Calculated properties

[DFT (r2SCAN)] thortveitite-type cadmium pyrovanadate: G-modulus = 30 GPa, elastic modulus = 81 GPa
[r2SCAN+U] VTaMnO6 (P-31c): G-modulus = 66.1 GPa, elastic modulus = 170 GPa, lateral contraction ratio ν = 0.29, ρ_calc = 6.34 g/cm³, bulk modulus B = 120 GPa, universal anisotropy = 0.74
[DFT (r2SCAN)] Pd5Tl (Pmm2): G-modulus = 36 GPa, elastic modulus = 101 GPa
[DFT (r2SCAN)] SnIn3Ba2 (Cm): G-modulus = 18.0 GPa, elastic modulus = 45.7 GPa, lateral contraction ratio ν = 0.27, ρ_calc = 6.13 g/cm³, bulk modulus B = 31.5 GPa, universal anisotropy = 1.7